Simulation summary

β-SnTe, +2% uniaxial strain along [110] / PET-MAD-S 1.6 (machine-learned potential) / wavenumber of the lowest-lying optical phonon at the Brillouin zone centre (negative if imaginary): -34.05 1/cm
F-43m BeS(110) on F-43m LiAlSi(110) / r2SCAN+rVV10 with HSE06 band edges / barrier height for holes going from the film to the substrate: -2.36 eV / barrier height for electrons going from the substrate to the film: 1.25 eV